{"compound": "AgCd2GaSe4", "space_group": "Pm, no. 6", "system": "mobile electrons", "method": "HSE06 + spin-orbit coupling", "peak thermoelectric power factor per relaxation time at 300 K [×10¹⁰ W/(m K² s)]": 1.6, "peak thermoelectric power factor per relaxation time at 600 K [×10¹⁰ W/(m K² s)]": 3.6, "peak thermoelectric power factor per relaxation time at 900 K [×10¹⁰ W/(m K² s)]": 5.8}
{"compound": "potassium hydroxide", "space_group": "P21/c, no. 14", "system": "mobile electrons", "method": "HSE06 + spin-orbit coupling", "peak thermoelectric power factor per relaxation time at 300 K [×10¹⁰ W/(m K² s)]": 2.8, "peak thermoelectric power factor per relaxation time at 600 K [×10¹⁰ W/(m K² s)]": 7.9, "peak thermoelectric power factor per relaxation time at 900 K [×10¹⁰ W/(m K² s)]": 14}
{"compound": "ordered In0.5Ga1.5O3", "space_group": "Cm, no. 8", "system": "mobile electrons", "method": "HSE06 + spin-orbit coupling", "peak thermoelectric power factor per relaxation time at 300 K [×10¹⁰ W/(m K² s)]": 2.1, "peak thermoelectric power factor per relaxation time at 600 K [×10¹⁰ W/(m K² s)]": 5.9, "peak thermoelectric power factor per relaxation time at 900 K [×10¹⁰ W/(m K² s)]": 11}
{"compound": "YbClF", "space_group": "P4/nmm, no. 129", "system": "mobile electrons", "method": "HSE06 + spin-orbit coupling", "peak thermoelectric power factor per relaxation time at 300 K [×10¹⁰ W/(m K² s)]": 3.2, "peak thermoelectric power factor per relaxation time at 600 K [×10¹⁰ W/(m K² s)]": 12, "peak thermoelectric power factor per relaxation time at 900 K [×10¹⁰ W/(m K² s)]": 24}
{"compound": "Ca2MgSbN", "space_group": "P4/mmm, no. 123", "system": "valence-band holes", "method": "r2SCAN + spin-orbit coupling", "remark": "The undoped crystal's own electrons and holes change the coefficient by 10 μV/K or more up to 10¹⁹ per cm³ at 300 K, up to 10¹⁹ at 600 K and up to 10²⁰ at 900 K, and the second set's often at heavier doping and lower temperature too. Those values hang on the gap, and on giving electrons and holes the same relaxation time. r2SCAN usually makes a gap too narrow. HSE06 gives these bands a gap of 0.05 eV", "peak thermoelectric power factor per relaxation time at 300 K [×10¹⁰ W/(m K² s)]": 4.8, "peak thermoelectric power factor per relaxation time at 600 K [×10¹⁰ W/(m K² s)]": 8.9, "peak thermoelectric power factor per relaxation time at 900 K [×10¹⁰ W/(m K² s)]": 20}
{"compound": "NaSi", "space_group": "C2/c", "system": "holes", "method": "HSE06 + spin-orbit coupling", "peak thermoelectric power factor per relaxation time at 300 K [×10¹⁰ W/(m K² s)]": 16, "peak thermoelectric power factor per relaxation time at 600 K [×10¹⁰ W/(m K² s)]": 35, "peak thermoelectric power factor per relaxation time at 900 K [×10¹⁰ W/(m K² s)]": 48}
{"compound": "chalcopyrite ZnGeSb2", "system": "mobile electrons", "method": "HSE06 + spin-orbit coupling", "peak thermoelectric power factor per relaxation time at 300 K [×10¹⁰ W/(m K² s)]": 14, "peak thermoelectric power factor per relaxation time at 600 K [×10¹⁰ W/(m K² s)]": 47, "peak thermoelectric power factor per relaxation time at 900 K [×10¹⁰ W/(m K² s)]": 82}
{"compound": "Mg3BN3", "space_group": "P4/mmm", "system": "electrons", "method": "r2SCAN + spin-orbit coupling", "remark": "The undoped crystal's own electrons and holes change the coefficient by 10 μV/K or more up to 10¹⁸ per cm³ at 600 K and up to 10¹⁹ at 900 K, and the second set's often at heavier doping and lower temperature too. Those values hang on the gap, and on giving electrons and holes the same relaxation time. r2SCAN usually makes a gap too narrow. HSE06 gives these bands a gap of 1.26 eV", "peak thermoelectric power factor per relaxation time at 300 K [×10¹⁰ W/(m K² s)]": 2.4, "peak thermoelectric power factor per relaxation time at 600 K [×10¹⁰ W/(m K² s)]": 6.7, "peak thermoelectric power factor per relaxation time at 900 K [×10¹⁰ W/(m K² s)]": 12}
{"compound": "cubic cadmium selenide", "space_group": "F-43m, no. 216", "system": "valence-band holes", "method": "HSE06 + spin-orbit coupling", "peak thermoelectric power factor per relaxation time at 300 K [×10¹⁰ W/(m K² s)]": 6.5, "peak thermoelectric power factor per relaxation time at 600 K [×10¹⁰ W/(m K² s)]": 23, "peak thermoelectric power factor per relaxation time at 900 K [×10¹⁰ W/(m K² s)]": 49}
{"compound": "MgAl2SiN4", "space_group": "I-42m, no. 121", "system": "mobile electrons", "method": "r2SCAN + spin-orbit coupling", "peak thermoelectric power factor per relaxation time at 300 K [×10¹⁰ W/(m K² s)]": 2.7, "peak thermoelectric power factor per relaxation time at 600 K [×10¹⁰ W/(m K² s)]": 9.9, "peak thermoelectric power factor per relaxation time at 900 K [×10¹⁰ W/(m K² s)]": 23}
{"compound": "Ca6Sn2NF", "space_group": "Fm-3m, no. 225", "system": "valence-band holes", "method": "HSE06 + spin-orbit coupling", "peak thermoelectric power factor per relaxation time at 300 K [×10¹⁰ W/(m K² s)]": 4.5, "peak thermoelectric power factor per relaxation time at 600 K [×10¹⁰ W/(m K² s)]": 20, "peak thermoelectric power factor per relaxation time at 900 K [×10¹⁰ W/(m K² s)]": 42}
{"compound": "PbAlO(BO3)", "space_group": "Pnma, no. 62", "system": "mobile electrons", "method": "HSE06 + spin-orbit coupling", "peak thermoelectric power factor per relaxation time at 300 K [×10¹⁰ W/(m K² s)]": 16, "peak thermoelectric power factor per relaxation time at 600 K [×10¹⁰ W/(m K² s)]": 30, "peak thermoelectric power factor per relaxation time at 900 K [×10¹⁰ W/(m K² s)]": 41}